First-principles data

Ca2Ni3PtGe4 in P-4m2
functional: DFT (r2SCAN)
mean Bader charge (Ca): 1.40 e
mean Bader charge (Ni): -0.38 e
mean Bader charge (Pt): -1.06 e
mean Bader charge (Ge): -0.15 e

BaPdO3 in P6_3/mmc
functional: vdW-DF3-opt2
remark: doubtful: the cell is unstable against strain in DFT
elastic constant C11: 145.5 GPa
elastic constant C12: 55.63 GPa
elastic constant C13: 37.14 GPa
elastic constant C33: 203.6 GPa
elastic constant C44: -14.62 GPa

α-Mg3Bi2 in P-3m1, nitrogen replacing bismuth (N_Bi), at the chemical potential limit most favorable to the defect
functional: r2SCAN+rVV10 with HSE06 band edges
formation energy with Fermi level in mid gap: 1.60 eV

BeCu2SnTe4 in I-4
functional: MACE-MPA-0 (machine-learned potential)
formation energy: -0.2 eV per atom

cubic NiAl(110) on a monoclinic Ga2O3(100) substrate
functional: r2SCAN+rVV10
remark: this method failed a lab check: work of separation
work of separation: 0.996 J/m²

Bi4Cu4S9 in Pnma
functional: r2SCAN shifted to the HSE06 gap
refractive index at 589 nm (along a): 4.32
refractive index at 589 nm (along b): 4.61
refractive index at 589 nm (along c): 4.65

BaPdS2 in Cmcm, conduction electrons
functional: HSE06 with spin–orbit coupling
highest power factor over relaxation time (300 K): 17 ×10¹⁰ W/(m K² s)
highest power factor over relaxation time (600 K): 39 ×10¹⁰ W/(m K² s)
highest power factor over relaxation time (900 K): 55 ×10¹⁰ W/(m K² s)

Pd6Bi in R-3m
functional: DFT (r2SCAN)
permittivity at 633 nm (ε1): -9.3
permittivity at 633 nm (ε2): 17

Nd2Ir7 in R-3m
functional: DFT (r2SCAN)
electrons per atom (filled shells, Nd 5d): 2.2
band centre from the Fermi level (filled shells, Nd 5d): -2.83 eV
electrons per atom (filled shells, Ir 5d): 7.9
band centre from the Fermi level (filled shells, Ir 5d): -3.04 eV

SrCu2O3 in Cmmm
functional: DFT (r2SCAN)
density of states within about 0.2 eV of the Fermi level: 0.304 states/eV per atom

Rb3KI4 in Cmmm, -3% biaxial strain in the (001) plane
functional: DFT (r2SCAN)
energy relative to the unstrained cell: 6.030 meV/atom
mean in-plane stress, positive in tension: -0.694 GPa

Ti3MoSi2 in P-3m1
functional: DFT (PBEsol)
remark: without LO-TO splitting
highest zone-center phonon frequency: 393 cm⁻¹